Within r2SCAN meta-GGA, Sr3Al2N4 in No. 52 is found to have a mean coefficient of linear thermal expansion at 100 K of 4.9 10⁻⁶/K, a mean coefficient of linear thermal expansion at 200 K of 7.7 10⁻⁶/K, a mean coefficient of linear thermal expansion at 300 K of 9.1 10⁻⁶/K, a mean coefficient of linear thermal expansion at 400 K of 9.9 10⁻⁶/K, a mean coefficient of linear thermal expansion at 500 K of 10.3 10⁻⁶/K and a mean coefficient of linear thermal expansion at 700 K of 10.7 10⁻⁶/K. RhIr2Ga6 in No. 164 was studied in r2SCAN meta-GGA, where its formation energy from the elements equals -0.45 eV per atom. BaCoV2O8 in P-3 (at 300 K) was studied in r2SCAN+U, where its κ_lat equals 2.7 W/mK, its isotopically pure lattice thermal conductivity equals 2.7 W/mK, its κph with boundary scattering for 100 nm grains equals 2.2 W/mK, its thermal diffusivity α (lattice only) equals 1.2 mm²/s, its volumetric heat capacity at constant volume equals 2.24 MJ/(m³ K) and its heat-capacity-weighted anharmonic linewidth (% of frequency) equals 2.5. Electrons in Zn2MoO4(SeO3) in P21 was studied in HSE06 + SOC, where its Seebeck coefficient α for a doping density of 1e+18/cm³ at 600 K equals -772 μV K⁻¹, its Seebeck coefficient α for a doping density of 1e+19/cm³ at 600 K equals -574 μV K⁻¹, its Seebeck coefficient α for a doping density of 1e+20/cm³ at 600 K equals -377 μV K⁻¹ and its Seebeck coefficient α for a doping density of 1e+21/cm³ at 600 K equals -184 μV K⁻¹. Within r2SCAN meta-GGA, BeCu2SiSe4 in No. 38 is found to have a formation energy from the elements of -0.44 eV per atom. Within r2SCAN+rVV10, WSTe in No. 164 (remark: without LO-TO splitting) is found to have a highest Γ-point phonon frequency of 364 1/cm. Within r2SCAN+rVV10, MnAlTe4 in No. 10 is found to have a density of states at the Fermi level of 0.44 per eV per atom. Within r2SCAN meta-GGA, MnCo3Ge2 in No. 164 is found to have a bulk modulus K of 193 GPa. TiMn2P2 in No. 139 was studied in r2SCAN meta-GGA, where its density of states within about 0.2 eV of the Fermi energy equals 0.749 states/eV per atom. Within r2SCAN meta-GGA, Ba2ZnV2O8 in P21/c is found to have an αe of 8.80 and an effective LO phonon energy ħω_LO of 41 meV. CaFe2Si2 in No. 139 was studied in r2SCAN meta-GGA, where its dω/dP of the highest-frequency phonon equals 4.8 cm-1/GPa, its Grüneisen constant of the highest-frequency vibration equals 1.25, its lowest mode Grüneisen constant from 50 cm-1 upwards equals 1.25 and its K0 equals 93 GPa. Within r2SCAN with HSE06 band edges, the point defect S_{O} in BeSeO3·H2O in No. 19 (site 4a at 0.21 0.83 0.88) is found to have an unpaired electron count at charge +2 of 0.00, an unpaired electron count at charge +1 of 1, an unpaired electron count at charge 0 of 0.00, an unpaired electron count at charge -1 of 1 and an unpaired electron count at charge -2 of 0.00.